First-principles data

Formula & Space group & System & observed & Method & Result \\
\hline
Ti$_{3}$Ge & I-4, #82 & - & - & r2SCAN+DMFT at 600 K with a fixed double counting & share of the density of states projected onto magnetic ions at the poorer gap edge in dynamical mean-field theory (0 if there is no gap or a wide band sets it) 0.00 %; electronic heat capacity coefficient by DMFT 10.96 mJ/(mol K²) \\
Mo & - & -0.8% equibiaxial strain in (110) & unstrained Mo (bcc, Im-3m): Sommerfeld coefficient 1.91 mJ/(mol K²) & PBEsol+DMFT & Sommerfeld coefficient 1.522 mJ/(mol K²) \\